r2SCAN predicts that rhombohedral SrSiF6 (space group R-3, #148) has a median of the optical transition energies of 18.72 eV.
r2SCAN gives orthorhombic Cu2ZnGeSe4 (space group Pmn2_1, #31) a median of the optical transition energies of 4.001 eV.
PBEsol gives tetragonal Cu3PS4 (space group I-42m, #121) a median of the optical transition energies of 3.799 eV.